Within r2SCAN with spin–orbit coupling, holes in AgAlSiS4 [I-4] is found to have an absolute Seebeck coefficient S(T = 300 K) at doping level N = 1e+18 cm⁻³ of 710 uV/K, an absolute Seebeck coefficient S(T = 300 K) at doping level N = 1e+19 cm⁻³ of 512 uV/K, an absolute Seebeck coefficient S(T = 300 K) at doping level N = 1e+20 cm⁻³ of 319 uV/K and an absolute Seebeck coefficient S(T = 300 K) at doping level N = 1e+21 cm⁻³ of 148 uV/K.
SnF3(100) (Fm-3m) deposited on Ba2SnO4(001) (I4/mmm) was studied in r2SCAN+rVV10 with HSE06 band edges, where its valence band offset (film relative to the substrate) equals 0.82 eV and its conduction band offset (film relative to the substrate) equals 0.37 eV.
Within HSE, In2Ga2N3As [No. 8] is found to have a computed energy gap of 0.00 eV.
Ca2HfMoO6 [P21/c] was studied in r2SCAN+U, where its Curie–Weiss temperature equals -5.5 K.
Y5Si4 [No. 92] was studied in r²SCAN, where its NN Si–Si separation equals 2.51 Å and its NN Y–Si separation equals 2.84 Å.
C8H10N4O4S [No. 2] was studied in r2SCAN+rVV10, where its formation energy from the elements equals -0.25 eV atom⁻¹.
The (010) surface of KNdW2O8 [C2/m] (ending in Nd over 2 O and W) was studied in r²SCAN, where its surface energy per unit area equals 0.95 J m⁻².
Mg on Na's site in Na2Ca3B5O8(SO4)2(OH)2Cl [C2/c] (in the growth that favours it most) was studied in r2SCAN with HSE06 band edges, where its defect formation enthalpy with the Fermi energy at midgap equals 1.76 eV.
Co2O3 [No. 61] (at 600 K) was studied in r2SCAN+U, where its frequency at 50% cumulative lattice thermal conductivity for 100 nm grains equals 165 cm-1 and its frequency at 90% cumulative lattice thermal conductivity for 100 nm grains equals 296 cm-1.
Within r²SCAN, Hf3ZrC2S2 [No. 164] is found to have a formation energy from the elements of -1.56 eV atom⁻¹.
1T-TiS2 was studied in r2SCAN with spin–orbit coupling (remark: The undoped crystal's own electrons and holes change the coefficient by 10 μV/K or more up to 10¹⁹ per cm³ at 300 K, up to 10²⁰ at 600 K and up to 10²⁰ at 900 K, and the second set's often at heavier doping and lower temperature too. Those values hang on the gap, and on giving electrons and holes the same relaxation time. r2SCAN usually makes a gap too narrow. HSE06 gives these bands a gap of 0.57 eV), where its intrinsic thermopower at 300 K with a scattering rate proportional to the density of states equals 196 uV/K, its intrinsic thermopower at 600 K with a scattering rate proportional to the density of states equals 115 uV/K and its intrinsic thermopower at 900 K with a scattering rate proportional to the density of states equals 98 uV/K.
Within r²SCAN, Dy3GaO6(110) surface [No. 36] is found to have a surface energy per unit area of 1.15 J m⁻².
Pd5CuSb [No. 123] was studied in r²SCAN, where its DOS at the Fermi level (SOC included) equals 0.52 per eV per atom.
Within HSE, Mg5Ni3O8 [No. 166] is found to have a computed Eg (direct) of 5.35 eV.
Within r²SCAN, LaPtGa [P63/mmc] is found to have a real relative permittivity (n² − k²) at 633 nm of -6.7 and an imaginary part of the relative permittivity at 633 nm of 8.5.
Cr4InGaN2 [No. 187] was studied in r²SCAN, where its formation energy from the elements equals -0.38 eV atom⁻¹.
BiSe2 [No. 12] (at 300 K) was studied in r2SCAN+rVV10, where its third-order anharmonic force in classically sampled thermal configurations as a percent of the harmonic force equals 20, its four-phonon percentage of the total scattering rate of heat-carrying phonons equals 10 and its percentage contribution of tunneling to thermal conductivity equals 5.
Within HSE, Mg4ZnCdSe6 [C2/m] is found to have a V/N of 20.6 Å³ per atom.
Within r²SCAN, Sc2Re3Al [P63/mmc] is found to have an interband contribution to ε2 at 3 eV of 20 and an interband contribution to ε2 at 5 eV of 9.2.
PtCrHfO6 [No. 102] was studied in r²SCAN, where its modulus of the Cr atomic spin moment with SO coupling equals 1.81 μB and its net μ_spin (SOC) equals 2.01 μB per formula unit.
Within HSE, Ti_Zr-Ca_Zr in monoclinic ZrO2 [No. 14] is found to have a (2−/3−) charge transition level above the VBM of 4.31 eV and a (2−/3−) charge transition level below the CBM of 0.90 eV.
Within GGA-PBEsol, Si3CO8 [No. 5] is found to have a harmonic mean of the directional hole effective masses of 2.195 m_0, a GH of 49.24 GPa, an isotropic Young's modulus in the Voigt–Reuss–Hill (VRH) scheme of 97.70 GPa, a maximum phonon frequency at Γ (simulation cell) of 1175 cm-1, an excess enthalpy over a mechanical mixture of P41212 SiO2 and P41212 CO2 of 35.10 meV atom⁻¹ and a Poisson's ratio (Hill) of -0.008.
Within r²SCAN, Na2LiAlF6(010) surface [No. 14] (terminated by F over F, from the bulk band edges) is found to have a surface ionization energy of 9.76 eV.
C14H17N3S [P-1] was studied in r2SCAN+rVV10, where its n-type DOS effective mass equals 6.3 m_0, its effective density of states for electrons at T = 300 K equals 4e+20 cm^-3, its CB1–CB2 separation equals 0.03 eV, its effective mass of a hole (m*h) equals 7.0 m_0, its hole density-of-states effective mass equals 9.9 m_0 and its 300 K effective density of valence-band states NV equals 7.8e+20 cm^-3.